Simulation summary

formula & symmetry & method & result \\
\hline
ZrHfN & No. 156 & r²SCAN & distance between the nearest hafnium and nitrogen atoms 2.25 Å; distance between the nearest zirconium and nitrogen atoms 2.29 Å \\
Mn12Sc & No. 119 & r²SCAN & NN Mn–Mn separation 2.49 Å; distance between the nearest scandium and manganese atoms 3.05 Å \\
Hf2Se3 & No. 9 & r²SCAN & distance between the nearest hafnium and selenium atoms 2.57 Å \\
Zr6Ge2B & No. 189 & r²SCAN & distance between the nearest zirconium and boron atoms 2.53 Å; distance between the nearest zirconium and germanium atoms 2.88 Å \\
RuNiLi4O6 & No. 5 & r2SCAN+U & distance between the nearest nickel and oxygen atoms 1.92 Å; distance between the nearest ruthenium and oxygen atoms 1.92 Å; distance between the nearest lithium and oxygen atoms 2.03 Å \\
YSiO & No. 166 & r²SCAN & distance between the nearest yttrium and oxygen atoms 2.25 Å; NN Si–Si separation 2.39 Å \\
C14H12CdO7 & No. 46 & r2SCAN+rVV10 & distance between the nearest hydrogen and oxygen atoms 0.98 Å; distance between the nearest hydrogen and carbon atoms 1.08 Å; distance between the nearest carbon and oxygen atoms 1.25 Å; NN C–C separation 1.38 Å; distance between the nearest cadmium and oxygen atoms 2.25 Å \\
WNi4Pt3 & C2/m & r²SCAN & distance between the nearest nickel and platinum atoms 2.57 Å; distance between the nearest tungsten and nickel atoms 2.59 Å \\